Calculated properties

tetragonal V4SiSb2 (I4/mcm, no. 140)
functional: DFT (PBE)
total magnetic moment: 0.00 μB per formula unit

rhombohedral V3AsCl3 (R-3m, no. 166)
functional: r²SCAN+rVV10
net moment per formula unit: 0.00 μB

hexagonal CeMgPt (P-62m, no. 189)
functional: DFT (PBE)
total spin moment per formula unit: 0.76 μB

MnCr(PO4)2 (P1)
functional: r²SCAN+U
net moment per formula unit: 0.00 μB

PbZn2(PO4)2 (P21/c)
functional: DFT (r2SCAN)
magnetic moment per formula unit: 0.00 μB

cubic AuCr2Se4 (Fd-3m, no. 227)
functional: DFT (r2SCAN)
magnetic moment: 5.44 μB per formula unit

orthorhombic Y3Te2 (Pnma, no. 62)
functional: DFT (r2SCAN)
total magnetization: 0.00 μB per formula unit

orthorhombic LaNiGe2 (Cmcm, no. 63)
functional: DFT (r2SCAN)
magnetic moment per formula unit: 0.00 μB

B2 GdRh
functional: vdW-DF3-opt2
total spin moment: 7.01 μB per formula unit

rhombohedral Rh2Co5Ni (R3m, no. 160)
functional: DFT (r2SCAN)
remark: another spin order may be lower
total spin moment: 11.41 μB/formula unit

MgPtGe (P-62m)
functional: DFT (r2SCAN)
total magnetic moment per formula unit: 0.00 Bohr magnetons

tetragonal NbGaSb (P4/nmm, no. 129)
functional: DFT (r2SCAN)
net moment: 0.00 μB/formula unit

cubic BaSrPbRuO6 (F-43m, no. 216)
functional: hybrid DFT (HSE06)
remark: not the ground state
net moment per formula unit: 3.25 μB

LaCo12B6 (R-3m)
functional: SCAN+rVV10
total magnetic moment per formula unit: 8.94 Bohr magnetons

trigonal MgSb2Po2I4 (P3m1, no. 156)
functional: HSE06+D3
total magnetic moment per formula unit: 0.00 Bohr magnetons

orthorhombic LiLaRu2O6 (Imm2, no. 44)
functional: optB88-vdW
remark: another spin order may be lower
magnetic moment per formula unit: 2.30 μB

hexagonal YbMgIn (P-62m, no. 189)
functional: DFT (r2SCAN)
total magnetic moment per formula unit: 0.00 Bohr magnetons

rhombohedral Zr3Co4Sn (R-3m, no. 166)
functional: DFT (r2SCAN)
total magnetization: 4.0 μB per formula unit

Th3B2C3 (P2/m)
functional: DFT (r2SCAN)
total magnetic moment: 0.00 μB per formula unit

tetragonal Hf3VC2N2 (P4mm, no. 99)
functional: BEEF-vdW
remark: doubtful: the cell isn't fully relaxed; another spin order may be lower
net moment per formula unit: 1.37 μB

orthorhombic bismuthyl nitrate (BiO(NO3)) (Aem2, no. 39)
functional: r²SCAN+rVV10
total magnetic moment per formula unit: 0.00 Bohr magnetons

PbS (I4/m)
functional: DFT (r2SCAN)
total magnetic moment per formula unit: 0.00 Bohr magnetons

cubic potassium manganese fluoride
functional: RPBE
remark: in its own antiferromagnetic order
net magnetic moment: 0.00 μB/formula unit

monoclinic Cu4Mn3O8 (P2/m, no. 10)
functional: DFT (r2SCAN)
magnetic moment: 9.0 μB per formula unit